| crystal | space group | functional | hole DOS mass [m0] | minimum energy separation to the next conduction band for states near the CBM [eV] | m*e along the heaviest axis [m0] | energy of the next band above the CBM at the same k-point, relative to the CBM [eV] | effective hole mass mh* along the direction of smallest mass [m0] | effective hole mass mh* along the direction of largest mass [m0] |
|---|---|---|---|---|---|---|---|---|
| InGa2AlO6 | Pna2_1, orthorhombic | r²SCAN+rVV10 | 8.02 | 2.14 | 0.30 | 2.40 | 4.83 | 15.4 |